DFT results

With DFT-PBEsol, we obtain for NpPd5Al2 (space group I4/mmm) (remark: not the ground state) a magnetic moment per formula unit of 3.62 μB.

With DFT (r2SCAN), we obtain for Pt5NiZn4 (space group P4/mmm) (remark: another spin order may be lower) a net magnetic moment of 1.09 μB/formula unit.

With DFT (r2SCAN), we obtain for TiV3C4 (space group Pm-3m) a magnetic moment of 0.00 μB per formula unit.

With SCAN+rVV10, we obtain for TlNiAlF6 (space group P312) a net moment m per formula unit of 2.00 Bohr magnetons.

With PBEsol+SOC, we obtain for Sr2Au2CoO2S2 (space group I4/mmm) (remark: another spin order may be lower) a magnetic moment of 2.20 μB per formula unit.

With DFT (r2SCAN), we obtain for TaCu3Po4 (space group P3m1) (remark: the magnetic order is undecided) a total magnetization of 0.4 μB per formula unit.

With DFT (r2SCAN), we obtain for half-Heusler LaPtBi a magnetic moment of 0.00 μB per formula unit.

Calculations on Sc3MoCo4 (space group P4/mmm) with BEEF-vdW (remark: another spin order may be lower) yield a magnetic moment per formula unit of 3.39 μB.

Calculations on Sc2W (space group I4/mmm) with DFT (r2SCAN) yield a net magnetic moment of 0.00 μB/formula unit.

With r2SCAN+rVV10, we obtain for MgNi6O7 (space group R-3) a total spin moment per formula unit of 0.00 μB.

With DFT (r2SCAN), we obtain for NaPdF3 (space group Pnma) a total magnetic moment of 0.00 μB per formula unit.

Calculations on V2GeO6 (space group C2/m) with vdW-DF2 (remark: other calculations of this phase find no net moment) yield a net moment m per formula unit of 2.00 Bohr magnetons.

Calculations on YLu3Fe4O12 (space group Pm) with PBE+U yield a net moment m per formula unit of 0.00 Bohr magnetons.

Calculations on Cs4SnSbF3 (space group P3m1) with rev-vdW-DF2 yield a net moment of 0.00 μB/formula unit.

With r2SCAN+rVV10, we obtain for hexagonal MnNiSi a magnetic moment of 0.00 μB/formula unit.

With AM05, we obtain for Mn2GeSe4 (space group Cmmm) (remark: not the ground state) a net moment of 0.00 μB/formula unit.

With DFT (r2SCAN), we obtain for AlSiP (space group R3m) a magnetic moment of 0.00 μB/formula unit.

With DFT (r2SCAN), we obtain for MgRu2O5 (space group P-1) a magnetic moment per formula unit of 0.00 μB.

With DFT (r2SCAN), we obtain for LaCuGe (space group P63/mmc) a total magnetic moment of 0.00 μB per formula unit.

Calculations on Fe3Sn2 (space group R-3m) with DFT (r2SCAN) yield a net magnetic moment of 6.92 μB per formula unit.

With DFT-PBEsol, we obtain for ilmenite-type TiSnO3 (space group R-3) a net magnetic moment of 0.00 μB per formula unit.

Calculations on PbFeO(BO3) (space group Pnma) with HSE06+D3 (remark: in its own antiferromagnetic order) yield a magnetic moment per formula unit of 0.00 μB.

Calculations on ScNi4B2 (space group Cmmm) with DFT (r2SCAN) yield a net magnetic moment of 0.00 μB per formula unit.

With r2SCAN+D4, we obtain for Bi2Ge2SbTe5 (space group R-3m) a magnetic moment of 0.00 μB per formula unit.

With r2SCAN+rVV10, we obtain for NaOsOCl4 (space group C2/m) a net magnetic moment of 0.00 μB/formula unit.

Calculations on TiZr2CrN4 (space group R3m) with hybrid DFT (HSE06) (remark: another spin order may be lower) yield a total magnetic moment per formula unit of 2.00 μB.

With DFT (r2SCAN), we obtain for Mn5TeCl9 (space group P21212) a net moment m per formula unit of 0.00 Bohr magnetons.

With r2SCAN+D4, we obtain for P4O7Se (space group P-1) a total spin moment of 0.00 μB per formula unit.

Calculations on VFeCoNi (space group Pmmm) with DFT (r2SCAN) yield a magnetic moment of 1.86 μB/formula unit.

With TPSSh, we obtain for VGaF3 (space group Pm-3m) a total magnetic moment of 0.00 μB/formula unit.

With SOGGA, we obtain for FePt4Ni4 (space group I4/mmm) a total magnetization of 6.88 μB per formula unit.

Calculations on AcSnGe (space group Cmmm) with DFT (r2SCAN) yield a total magnetic moment of 0.00 μB per formula unit.